Simulation summary

* Fe2MnSi [#225]: r²SCAN mean linear CTE at 300 K 9.5 ppm/K, linear thermal expansivity α averaged over the range 300–1000 K 10.7 ppm/K, fully quasi-harmonic thermal expansion coefficient at 300 K 10.1 ppm/K, thermal expansivity due to electrons 0.2 ppm/K, thermodynamic Gruneisen parameter (300 K) 1.77, (∂P/∂T)_V at 300 K 6.0 MPa/K